Computed values

Crystal, Space group, Functional, Result
Ag₂Br, Cmcm, rev-vdW-DF2, unit-cell volume 276.2 Å³; number of formula units Z 4; volume per atom 23.02 Å³
SSe₂Te₃Zr₃, P1, r2SCAN+D3(BJ), conventional cell volume 254.4 Å³; number of atoms in the cell 9; volume per atom 28.26 Å³
Al₄AsNP₂, Pmm2, DFT-LDA, conventional cell volume 141.1 Å³; number of atoms in the cell 8
As₂Ga₃N, P3m1, PET-OMat-S (machine-learned potential), unit cell volume (Z = 1) 117.5 Å³
Cr₂F₁₂K₄Sc, Cm, r2SCAN+U, unit cell volume 577.2 Å³; number of formula units Z 2
AgErTe₂, P-42₁m, r2SCAN+rVV10, volume of the conventional unit cell (8 atoms) 228.4 Å³; volume per atom 28.55 Å³
Ga₄Ni, P3₁21, HSE06 hybrid DFT, unit cell volume 241.3 Å³; number of atoms in the cell 15; volume per atom 16.09 Å³
Ga2AlP2Sb, P3m1, PET-MAD-S 1.6+D3(BJ) (machine-learned potential), unit cell volume 136.5 Å³; number of atoms in the cell 6